DFT results

Ag₂Pd₈Ni [C2/m] was studied in r²SCAN, where its average atomic basin volume of nickel from Bader analysis equals 11.2 Å3, its average atomic basin volume of palladium from Bader analysis equals 15.5 Å3 and its average atomic basin volume of silver from Bader analysis equals 15.1 Å3. Within r2SCAN+U, NiBi₂CaO₆ [P2₁/c] is found to have an average atomic basin volume of calcium from Bader analysis of 11.4 Å3, an average atomic basin volume of bismuth from Bader analysis of 18.2 Å3, an average atomic basin volume of nickel from Bader analysis of 6.7 Å3 and an average atomic basin volume of oxygen from Bader analysis of 12.6 Å3. Within r²SCAN, Ag₇Sr₃Sb₄ [C2/m] is found to have an average atomic basin volume of strontium from Bader analysis of 19.4 Å3, an average atomic basin volume of silver from Bader analysis of 22.1 Å3 and an average atomic basin volume of antimony from Bader analysis of 32.1 Å3. GaRh₅Nb₂ [Pbam] was studied in r²SCAN, where its average atomic basin volume of niobium from Bader analysis equals 12.2 Å3, its average atomic basin volume of rhodium from Bader analysis equals 16.1 Å3 and its average atomic basin volume of gallium from Bader analysis equals 11.7 Å3. In₃Ho [Pm3̄m] was studied in r²SCAN, where its average atomic basin volume of holmium from Bader analysis equals 18.1 Å3 and its average atomic basin volume of indium from Bader analysis equals 26.2 Å3. Zn₅Ag₇Sc [Imm2] was studied in r²SCAN, where its average atomic basin volume of scandium from Bader analysis equals 13.2 Å3, its average atomic basin volume of silver from Bader analysis equals 18.9 Å3 and its average atomic basin volume of zinc from Bader analysis equals 13.8 Å3. Tl2Cr2SnS6 [P-31m] was studied in r²SCAN, where its average atomic basin volume of thallium from Bader analysis equals 30.7 Å3, its average atomic basin volume of chromium from Bader analysis equals 9.8 Å3, its average atomic basin volume of tin from Bader analysis equals 14.5 Å3 and its average atomic basin volume of sulfur from Bader analysis equals 26.1 Å3. Within r2SCAN+rVV10, Zr2AsS2 [R-3m] is found to have an average atomic basin volume of zirconium from Bader analysis of 13.3 Å3, an average atomic basin volume of arsenic from Bader analysis of 25.4 Å3 and an average atomic basin volume of sulfur from Bader analysis of 28.5 Å3. Zr₄CAs₂N [P3̄m1] was studied in r²SCAN, where its average atomic basin volume of zirconium from Bader analysis equals 13.1 Å3, its average atomic basin volume of carbon from Bader analysis equals 15.7 Å3, its average atomic basin volume of arsenic from Bader analysis equals 23.9 Å3 and its average atomic basin volume of nitrogen from Bader analysis equals 13.7 Å3. LiMgScF6 [P42nm] was studied in r²SCAN, where its average atomic basin volume of lithium from Bader analysis equals 3.0 Å3, its average atomic basin volume of magnesium from Bader analysis equals 4.5 Å3, its average atomic basin volume of scandium from Bader analysis equals 8.1 Å3 and its average atomic basin volume of fluorine from Bader analysis equals 14.4 Å3. KOs2O6 [Fd-3m] was studied in r²SCAN, where its average atomic basin volume of potassium from Bader analysis equals 23.4 Å3, its average atomic basin volume of osmium from Bader analysis equals 10.2 Å3 and its average atomic basin volume of oxygen from Bader analysis equals 13.9 Å3. Within r²SCAN, In₅Co [I4/mcm] is found to have an average atomic basin volume of cobalt from Bader analysis of 15.9 Å3 and an average atomic basin volume of indium from Bader analysis of 23.4 Å3. Cr3Se4 [P-3m1] was studied in r2SCAN+rVV10, where its average atomic basin volume of chromium from Bader analysis equals 11.1 Å3 and its average atomic basin volume of selenium from Bader analysis equals 26.3 Å3. Within r²SCAN, Zn₃AuBa₂Ge₄ [P4̄m2] is found to have an average atomic basin volume of barium from Bader analysis of 25.4 Å3, an average atomic basin volume of gold from Bader analysis of 24.7 Å3, an average atomic basin volume of zinc from Bader analysis of 16.9 Å3 and an average atomic basin volume of germanium from Bader analysis of 23.2 Å3. NaGaSe₂O₆ [Pnma] was studied in r²SCAN, where its average atomic basin volume of sodium from Bader analysis equals 9.2 Å3, its average atomic basin volume of gallium from Bader analysis equals 7.0 Å3, its average atomic basin volume of selenium from Bader analysis equals 14.6 Å3 and its average atomic basin volume of oxygen from Bader analysis equals 14.1 Å3. Ga₂Ni₂Pr₃ [Pbcm] was studied in r²SCAN, where its average atomic basin volume of praseodymium from Bader analysis equals 22.9 Å3, its average atomic basin volume of nickel from Bader analysis equals 18.5 Å3 and its average atomic basin volume of gallium from Bader analysis equals 23.4 Å3. Within r²SCAN, InPt₂Mg₄Ge [P6̄m2] is found to have an average atomic basin volume of magnesium from Bader analysis of 6.6 Å3, an average atomic basin volume of platinum from Bader analysis of 37.9 Å3, an average atomic basin volume of indium from Bader analysis of 23.3 Å3 and an average atomic basin volume of germanium from Bader analysis of 23.8 Å3. Within r2SCAN+rVV10, Ba4AsOTe [Cmcm] is found to have an average atomic basin volume of barium from Bader analysis of 29.9 Å3, an average atomic basin volume of arsenic from Bader analysis of 49.2 Å3, an average atomic basin volume of oxygen from Bader analysis of 16.3 Å3 and an average atomic basin volume of tellurium from Bader analysis of 52.5 Å3. Within r2SCAN+rVV10, Bi₂Y₂Sr₂P [I4/mmm] is found to have an average atomic basin volume of strontium from Bader analysis of 23.8 Å3, an average atomic basin volume of yttrium from Bader analysis of 17.5 Å3, an average atomic basin volume of bismuth from Bader analysis of 61.0 Å3 and an average atomic basin volume of phosphorus from Bader analysis of 30.3 Å3. Within r²SCAN, Nb6MoSn [Pm-3] is found to have an average atomic basin volume of niobium from Bader analysis of 17.0 Å3, an average atomic basin volume of molybdenum from Bader analysis of 20.4 Å3 and an average atomic basin volume of tin from Bader analysis of 22.6 Å3. Within r²SCAN, BiIn₂Mg₉ [P4/mmm] is found to have an average atomic basin volume of magnesium from Bader analysis of 11.6 Å3, an average atomic basin volume of indium from Bader analysis of 57.7 Å3 and an average atomic basin volume of bismuth from Bader analysis of 53.9 Å3. Within r2SCAN+rVV10, IrCaSr₃ [C2/c] is found to have an average atomic basin volume of strontium from Bader analysis of 37.5 Å3, an average atomic basin volume of calcium from Bader analysis of 34.9 Å3 and an average atomic basin volume of iridium from Bader analysis of 60.0 Å3. AlY₃Si₃ [Cmcm] was studied in r²SCAN, where its average atomic basin volume of yttrium from Bader analysis equals 16.5 Å3, its average atomic basin volume of aluminum from Bader analysis equals 16.2 Å3 and its average atomic basin volume of silicon from Bader analysis equals 26.6 Å3. Within r²SCAN, SrSc2Ni3 [P4/mmm] is found to have an average atomic basin volume of strontium from Bader analysis of 18.9 Å3, an average atomic basin volume of scandium from Bader analysis of 11.0 Å3 and an average atomic basin volume of nickel from Bader analysis of 22.1 Å3. YTaO4 [P21/c] was studied in r²SCAN, where its average atomic basin volume of yttrium from Bader analysis equals 12.3 Å3, its average atomic basin volume of tantalum from Bader analysis equals 9.1 Å3 and its average atomic basin volume of oxygen from Bader analysis equals 13.3 Å3. SnCu₄S₄ [P2₁/c] was studied in r²SCAN, where its average atomic basin volume of copper from Bader analysis equals 13.7 Å3, its average atomic basin volume of tin from Bader analysis equals 19.4 Å3 and its average atomic basin volume of sulfur from Bader analysis equals 23.3 Å3. Within r²SCAN, Tl₃Gd [Pm3̄m] is found to have an average atomic basin volume of gadolinium from Bader analysis of 20.2 Å3 and an average atomic basin volume of thallium from Bader analysis of 29.0 Å3. Rh(NH3)3Cl3 [P21/m] was studied in r2SCAN+rVV10, where its average atomic basin volume of rhodium from Bader analysis equals 12.9 Å3, its average atomic basin volume of nitrogen from Bader analysis equals 13.4 Å3, its average atomic basin volume of hydrogen from Bader analysis equals 3.2 Å3 and its average atomic basin volume of chlorine from Bader analysis equals 29.0 Å3. Zn₂Ag [Cmcm] was studied in r²SCAN, where its average atomic basin volume of silver from Bader analysis equals 17.8 Å3 and its average atomic basin volume of zinc from Bader analysis equals 13.7 Å3. Within r²SCAN, CaMnRhAs2 [I-4m2] is found to have an average atomic basin volume of calcium from Bader analysis of 14.0 Å3, an average atomic basin volume of manganese from Bader analysis of 12.2 Å3, an average atomic basin volume of rhodium from Bader analysis of 19.9 Å3 and an average atomic basin volume of arsenic from Bader analysis of 23.7 Å3. Within r²SCAN, FeCrV₂ [P4/mmm] is found to have an average atomic basin volume of vanadium from Bader analysis of 11.0 Å3, an average atomic basin volume of chromium from Bader analysis of 13.5 Å3 and an average atomic basin volume of iron from Bader analysis of 15.1 Å3. In₄Au₇Pd [P1̄] was studied in r²SCAN, where its average atomic basin volume of palladium from Bader analysis equals 16.6 Å3, its average atomic basin volume of gold from Bader analysis equals 21.9 Å3 and its average atomic basin volume of indium from Bader analysis equals 17.5 Å3.